According to r²SCAN, double perovskite La2ZnPtO6 has a vibrational entropy (50 K) of 19 J/(mol K), a vibrational entropy (100 K) of 65 J/(mol K), a vibrational entropy (200 K) of 157 J/(mol K), a vibrational entropy (298 K) of 232 J/(mol K), a vibrational entropy (600 K) of 388 J/(mol K) and a vibrational entropy (1000 K) of 511 J/(mol K).
At the r2SCAN+U level, K2Ni3F8 (C2/m) shows a vibrational entropy (50 K) of 25 J/(mol K), a vibrational entropy (100 K) of 88 J/(mol K), a vibrational entropy (200 K) of 222 J/(mol K), a vibrational entropy (298 K) of 326 J/(mol K), a vibrational entropy (600 K) of 537 J/(mol K) and a vibrational entropy (1000 K) of 698 J/(mol K).
According to r²SCAN, SrVSeO6 (P-31c) has a vibrational entropy (50 K) of 11.7 J/(mol K), a vibrational entropy (100 K) of 42.3 J/(mol K), a vibrational entropy (200 K) of 107.1 J/(mol K), a vibrational entropy (298 K) of 165.6 J/(mol K), a vibrational entropy (600 K) of 297.9 J/(mol K) and a vibrational entropy (1000 K) of 405.9 J/(mol K).
According to r2SCAN+rVV10, chalcopyrite AgGaSe2 (I-42d) has a vibrational entropy (50 K) of 32.0 J/(mol K), a vibrational entropy (100 K) of 70.4 J/(mol K), a vibrational entropy (200 K) of 126.4 J/(mol K), a vibrational entropy (298 K) of 163.6 J/(mol K), a vibrational entropy (600 K) of 231.6 J/(mol K) and a vibrational entropy (1000 K) of 282.0 J/(mol K). In the lab, it shows a standard entropy of 159.6 J/(mol K) (298 K, EMF).
At the r2SCAN+rVV10 level, AlSiTe (R-3m) shows a vibrational entropy (50 K) of 11.1 J/(mol K), a vibrational entropy (100 K) of 30.0 J/(mol K), a vibrational entropy (200 K) of 63.0 J/(mol K), a vibrational entropy (298 K) of 87.6 J/(mol K), a vibrational entropy (600 K) of 136.5 J/(mol K) and a vibrational entropy (1000 K) of 174.0 J/(mol K).
According to r²SCAN, KNaCuSi4O10 (P-1) has a vibrational entropy (50 K) of 26 J/(mol K), a vibrational entropy (100 K) of 85 J/(mol K), a vibrational entropy (200 K) of 206 J/(mol K), a vibrational entropy (298 K) of 306 J/(mol K), a vibrational entropy (600 K) of 537 J/(mol K) and a vibrational entropy (1000 K) of 734 J/(mol K).
At the r²SCAN level, stannite Cu2MnSnSe4 (I-42m) shows a vibrational entropy (50 K) of 48.0 J/(mol K), a vibrational entropy (100 K) of 123.2 J/(mol K), a vibrational entropy (200 K) of 236.8 J/(mol K), a vibrational entropy (298 K) of 311.2 J/(mol K), a vibrational entropy (600 K) of 447.2 J/(mol K) and a vibrational entropy (1000 K) of 548.8 J/(mol K).
At the r2SCAN+rVV10 level, PbTe2 (Pa-3) shows a vibrational entropy (50 K) of 47.1 J/(mol K), a vibrational entropy (100 K) of 88.5 J/(mol K), a vibrational entropy (200 K) of 136.8 J/(mol K), a vibrational entropy (298 K) of 166.2 J/(mol K), a vibrational entropy (600 K) of 218.1 J/(mol K) and a vibrational entropy (1000 K) of 256.2 J/(mol K).
At the r2SCAN+rVV10 level, Gd7CoI12 (P1) shows a vibrational entropy (50 K) of 210 J/(mol K), a vibrational entropy (100 K) of 466 J/(mol K), a vibrational entropy (200 K) of 782 J/(mol K), a vibrational entropy (298 K) of 974 J/(mol K), a vibrational entropy (600 K) of 1320 J/(mol K) and a vibrational entropy (1000 K) of 1574 J/(mol K).
According to r2SCAN+U, CaTiF5 (C2/c) has a vibrational entropy (50 K) of 14.7 J/(mol K), a vibrational entropy (100 K) of 51.1 J/(mol K), a vibrational entropy (200 K) of 121.1 J/(mol K), a vibrational entropy (298 K) of 176.4 J/(mol K), a vibrational entropy (600 K) of 287.0 J/(mol K) and a vibrational entropy (1000 K) of 373.8 J/(mol K).
At the r²SCAN level, Zn2InSbO6 (R3) shows a vibrational entropy (50 K) of 13 J/(mol K), a vibrational entropy (100 K) of 51 J/(mol K), a vibrational entropy (200 K) of 133 J/(mol K), a vibrational entropy (298 K) of 203 J/(mol K), a vibrational entropy (600 K) of 354 J/(mol K) and a vibrational entropy (1000 K) of 476 J/(mol K).
According to r2SCAN+U, FeOsO4 (I4_1md) has a vibrational entropy (50 K) of 4.8 J/(mol K), a vibrational entropy (100 K) of 21.6 J/(mol K), a vibrational entropy (200 K) of 64.2 J/(mol K), a vibrational entropy (298 K) of 103.8 J/(mol K), a vibrational entropy (600 K) of 192.0 J/(mol K) and a vibrational entropy (1000 K) of 264.6 J/(mol K).